{"formula": "rock-salt MgSe", "xc": "MACE-MPA-0 (machine-learned potential)", "conventional cell volume (Z = 4) [Å³]": 166.4, "volume per atom [Å³]": 20.80}